Computed values

Compound & Space group & System & Method & Theoretical E$_{gap}$ [eV] \\
\hline
Bi$_4$Ge$_{0.2}$Sn$_{0.8}$Te$_7$ & P-3m1 & random solid solution & HSE06 & 0.83 \\